crystal & space group & method & result \\
\hline
CdB2 & P6/mmm & HSE06 & unit cell volume 32.90 Å³; number of formula units Z 1 \\
cubic HfZr$_3$N$_4$ & Pm-3m, no. 221 & PBE & unit cell volume 96.50 Å³; number of atoms in the cell 8; volume per atom 12.06 Å³ \\